Computed values

wolframite nickel tungstate; r²SCAN; conventional cell volume (12 atoms) 127.8 Å³; volume per atom 10.65 Å³
Ca2AlNbO6 [P21/c]; r²SCAN+rVV10; conventional cell volume 219.6 Å³; number of atoms in the cell 20; volume per atom 10.98 Å³
CaLa₄Mg₂ [#166]; r²SCAN; conventional cell volume (hexagonal axes) 729.8 Å³; number of formula units Z 3; volume per atom 34.75 Å³
double perovskite Ba₂LuNbO₆; r²SCAN; conventional cell volume 592.4 Å³; number of atoms in the cell 40
antifluorite sodium oxide; MACE-MPA-0 (a learned potential that was trained on PBE), at its own relaxed structure and not DFT's; conventional cell volume (Z = 4) 174.6 Å³
Ca₂Sc₂CAs₂ [#187]; RPBE; conventional cell volume 168.4 Å³; number of atoms in the cell 7; volume per atom 24.06 Å³
SbNbCl₄I₄ [#65]; rev-vdW-DF2; conventional cell volume 651.9 Å³; number of formula units Z 2
B20 RuGe; PBEsol; conventional cell volume 112.8 Å³; number of formula units Z 4
Hf₃GeN₂ [#194]; SOGGA11; conventional cell volume (Z = 2) 169.6 Å³
Mg₆CuAl [#38]; r²SCAN+rVV10; conventional cell volume (Z = 2) 311.0 Å³
CuAlSTe [#5]; PBEsol (remark: doubtful: it relaxed to a cell whose proportions differ from the given one's by over 8%); conventional cell volume 355.7 Å³; number of formula units Z 4
Pd₈GaAl₂ [#71]; r²SCAN; conventional cell volume 326.7 Å³; number of formula units Z 2
NiSnO₃ (nickel stannate) [#161]; SevenNet-l3i5 (machine-learned potential); conventional cell volume (hexagonal axes) 342.2 Å³; number of formula units Z 6
Ga₂Ge₂O₇ [#227]; PBEsol; conventional cell volume (88 atoms) 848.9 Å³; volume per atom 9.646 Å³
TiNiPt₆ [#123]; r²SCAN; conventional cell volume (8 atoms) 117.6 Å³
Pb₂SiGe₃ [#156]; r²SCAN; conventional cell volume (6 atoms) 168.8 Å³
W3Mo2Ru [Amm2]; r²SCAN; conventional cell volume (Z = 2) 186.8 Å³
Lu₃Ni₇B₂ [#194]; r²SCAN; conventional cell volume (24 atoms) 301.7 Å³
AlB2-type calcium disilicide; r²SCAN; conventional cell volume (3 atoms) 61.48 Å³; volume per atom 20.49 Å³
La₂MgSb₄ [#115]; r²SCAN+rVV10; conventional cell volume (Z = 1) 213.9 Å³; volume per atom 30.56 Å³
RuNi₃Si₈ [#12]; PET-OMat-S (machine-learned potential); conventional cell volume (Z = 2) 330.6 Å³; volume per atom 13.78 Å³
Ga2PSb [Ima2]; PBE; conventional cell volume 807.3 Å³; number of atoms in the cell 32
W₂CrMoO₁₂ [#25]; PBEsol; conventional cell volume (Z = 1) 217.9 Å³
InAgSe₂ [#10]; PBEsol; conventional cell volume (Z = 2) 193.5 Å³